First-principles data

* Ca1 O6 Te1 V1 (space group P-31c): r²SCAN shifted to the HSE06 gap n(E ⊥ c) at 589 nm 2.07, index of refraction along c at a wavelength of 589 nm 1.88
* Eu1 F6 Si1 (space group R-3m): r²SCAN shifted to the HSE06 gap n(E ⊥ c) at 589 nm 1.49, index of refraction along c at a wavelength of 589 nm 1.51
* C14H20Cl4N2O4U (space group P-1): r²SCAN+rVV10 shifted to the HSE06 gap refractive index at 589 nm in a direction 42° from the b axis 1.61, n (λ = 589 nm, E at 45° to c) 1.77, refractive index at 589 nm in a direction 48° from the b axis 1.78
* Cd3(BO3)2 (space group P-1): r²SCAN shifted to the HSE06 gap refractive index at 589 nm in a direction 34° from the b axis 1.78, n (λ = 589 nm, E at 44° to c) 1.84, RI at 589 nm (vibration direction 42° from a) 1.87
* BaSI (space group C2/m): r²SCAN+rVV10 shifted to the HSE06 gap RI at 589 nm (vibration direction 31° from a) 2.01, n (λ = 589 nm, E at 33° to c) 2.10, refractive index along the b axis at 589 nm 2.22
* Ag1 F3 Rb1 Tl1 (space group P21/m): r²SCAN shifted to the HSE06 gap RI at 589 nm (vibration direction 4° from a) 1.87, refractive index along the b axis at 589 nm 2.19, refractive index n for 589 nm light polarised almost normal to the a–b plane 2.38
* N8 Sr4 Th3 Zr1 (space group R-3m): r²SCAN shifted to the HSE06 gap n(E ⊥ c) at 589 nm 2.94, index of refraction along c at a wavelength of 589 nm 2.92
* Li4 O5 Te1 (space group P-1): r²SCAN shifted to the HSE06 gap refractive index at 589 nm in a direction 33° from the b axis 1.79, RI at 589 nm (vibration direction 37° from a) 1.81, n (λ = 589 nm, E at 41° to c) 1.82
* C9H15ClN2O3 (space group P21): r²SCAN+rVV10 shifted to the HSE06 gap RI at 589 nm (vibration direction 23° from a) 1.59, refractive index along the b axis at 589 nm 1.70, n (λ = 589 nm, E at 38° to c) 1.79
* C6H5ClN2O (space group P21/c): r²SCAN+rVV10 shifted to the HSE06 gap refractive index n for 589 nm light polarised almost normal to the a–b plane 1.60, refractive index along the b axis at 589 nm 1.88, RI at 589 nm (vibration direction 10° from a) 1.92
* Bi1 Nd3 S8 Tl4 (space group R-3m): r²SCAN+rVV10 shifted to the HSE06 gap n(E ⊥ c) at 589 nm 3.09, index of refraction along c at a wavelength of 589 nm 3.11
* Ag1 Fr1 S1 (space group Cmcm): r²SCAN+rVV10 shifted to the HSE06 gap na(589 nm) 2.04, refractive index along the b axis at 589 nm 2.24, index of refraction along c at a wavelength of 589 nm 2.29
* Cu2S (dicopper sulfide) (space group R-3m): r²SCAN shifted to the HSE06 gap n(E ⊥ c) at 589 nm 3.27, index of refraction along c at a wavelength of 589 nm 3.79
* K3Mn2Br2F5 (space group I4/mmm): r²SCAN+U shifted to the HSE06 gap n(E ⊥ c) at 589 nm 1.60, index of refraction along c at a wavelength of 589 nm 1.65
* Rb2In2As2O (space group C2/m): r²SCAN+rVV10 shifted to the HSE06 gap RI at 589 nm (vibration direction 10° from a) 2.66, refractive index n for 589 nm light polarised almost normal to the a–b plane 3.01, refractive index along the b axis at 589 nm 3.39
* LiAgF4 (space group C2/c): r²SCAN shifted to the HSE06 gap refractive index along the b axis at 589 nm 1.64, refractive index n for 589 nm light polarised almost normal to the a–b plane 1.83, RI at 589 nm (vibration direction 3° from a) 1.92
* Lu5Tc2O12 (space group C2/m): r²SCAN shifted to the HSE06 gap refractive index along the b axis at 589 nm 1.76, n (λ = 589 nm, E at 7° to c) 2.16, index of refraction at 589 nm approximately perpendicular to the bc-plane 2.43
* Cs1 F6 Hf1 Tl1 (space group P312): r²SCAN shifted to the HSE06 gap n(E ⊥ c) at 589 nm 1.53, index of refraction along c at a wavelength of 589 nm 1.51
* O17 P6 Sr2 (space group P21): r²SCAN shifted to the HSE06 gap refractive index along the b axis at 589 nm 1.59, n (λ = 589 nm, E at 31° to c) 1.60, RI at 589 nm (vibration direction 47° from a) 1.60
* Bi1 Hg1 O4 Y1 (space group C2/m): r²SCAN shifted to the HSE06 gap refractive index along the b axis at 589 nm 2.25, index of refraction at 589 nm approximately perpendicular to the bc-plane 2.32, n (λ = 589 nm, E at 8° to c) 2.51
* C12H16N3O2 (space group C2/c): r²SCAN+rVV10 shifted to the HSE06 gap n (λ = 589 nm, E at 37° to c) 1.55, refractive index along the b axis at 589 nm 1.83, RI at 589 nm (vibration direction 53° from a) 2.06
* Ga2 Hg1 Se2 (space group R-3m): r²SCAN+rVV10 shifted to the HSE06 gap n(E ⊥ c) at 589 nm 3.11, index of refraction along c at a wavelength of 589 nm 3.23
* Ho2 O13 Te5 (space group P-1): r²SCAN+rVV10 shifted to the HSE06 gap n (λ = 589 nm, E at 41° to c) 2.11, refractive index at 589 nm in a direction 16° from the b axis 2.14, RI at 589 nm (vibration direction 38° from a) 2.18
* K3PO3S (space group P21/m): r²SCAN shifted to the HSE06 gap n (λ = 589 nm, E at 47° to c) 1.66, refractive index along the b axis at 589 nm 1.66, RI at 589 nm (vibration direction 36° from a) 1.75